DFT results

## monolayer PdS2 stacked on monolayer WSSe
r2SCAN+rVV10 with HSE06 band edges results
electron barrier from WSSe into PdS2: -0.647 eV

## monolayer BiOBr stacked on monolayer ZrS2
r2SCAN+rVV10 with HSE06 band edges results
electron barrier from ZrS2 into BiOBr: 0.179 eV